| Compound | Space group | Theory | Modulus of elasticity in shear [GPa] | Young's modulus [GPa] | ν | ρ$_{calc}$ [g/cm^3] | Bulk modulus [GPa] | Universal anisotropy |
|---|---|---|---|---|---|---|---|---|
| FeCoAlSi | Pmmm | r²SCAN | 157 | 384 | 0.22 | 6.61 | 229 | 0.04 |